Computed values

ScYN2 (Pmmm) / DFT (r2SCAN) / lowest optical phonon frequency at Γ (imaginary shown as negative) 120.8 cm-1 / average linear thermal expansion coefficient at 300 K 9.067 10⁻⁶/K / Grüneisen parameter at 300 K 2.008 / C$_p$ at 300 K 81.28 J/(mol K) / absolute entropy at 298.15 K 76.28 J/(mol K)
HgMgS$_4$Sn$_2$ (P2/m, no. 10) / DFT (PBEsol) / lowest optical phonon frequency at Γ (imaginary shown as negative) 50.11 cm-1 / average linear thermal expansion coefficient at 300 K 23.79 10⁻⁶/K / Grüneisen parameter at 300 K 2.614 / C$_p$ at 300 K 203.28 J/(mol K) / absolute entropy at 298.15 K 319.60 J/(mol K)
Mg$_4$SeTe$_3$ (Cmmm, no. 65) / DFT (r2SCAN) / lowest optical phonon frequency at Γ (imaginary shown as negative) 44.27 cm-1 / average linear thermal expansion coefficient at 300 K 21.13 10⁻⁶/K / Grüneisen parameter at 300 K 2.127 / C$_p$ at 300 K 199.20 J/(mol K) / absolute entropy at 298.15 K 306.16 J/(mol K)
N$_2$OTi$_2$ (I4/mmm, no. 139) / DFT (PBEsol) / lowest optical phonon frequency at Γ (imaginary shown as negative) 200.1 cm-1 / Grüneisen parameter at 300 K 0.375 / C$_p$ at 300 K 88.80 J/(mol K) / absolute entropy at 298.15 K 80.50 J/(mol K)
Heusler CuRh$_2$Sn / PET-OMAD-S (machine-learned potential) / lowest optical phonon frequency at Γ (imaginary shown as negative) 168.1 cm-1 / average linear thermal expansion coefficient at 300 K 10.64 10⁻⁶/K / Grüneisen parameter at 300 K 2.170 / C$_p$ at 300 K 96.84 J/(mol K) / absolute entropy at 298.15 K 137.20 J/(mol K)
RuPtP (F-43m) / DFT (PBEsol) / lowest optical phonon frequency at Γ (imaginary shown as negative) 217.2 cm-1 / average linear thermal expansion coefficient at 300 K 7.388 10⁻⁶/K / Grüneisen parameter at 300 K 2.202 / C$_p$ at 300 K 69.18 J/(mol K) / absolute entropy at 298.15 K 85.77 J/(mol K)
Cs2Te5 (C2/m) / DFT (PBEsol) / lowest optical phonon frequency at Γ (imaginary shown as negative) 43.14 cm-1 / average linear thermal expansion coefficient at 300 K 27.77 10⁻⁶/K / Grüneisen parameter at 300 K 1.433 / C$_p$ at 300 K 178.64 J/(mol K) / absolute entropy at 298.15 K 376.46 J/(mol K)
Au2O3 (Fdd2) / PET-OMAD-S (machine-learned potential) / lowest optical phonon frequency at Γ (imaginary shown as negative) 86.91 cm-1 / average linear thermal expansion coefficient at 300 K 5.587 10⁻⁶/K / Grüneisen parameter at 300 K 0.569 / C$_p$ at 300 K 96.35 J/(mol K) / absolute entropy at 298.15 K 110.30 J/(mol K) [measured: heat capacity 114.01 J/(mol K) (298 K), standard entropy 125 J/(mol K) (298 K)]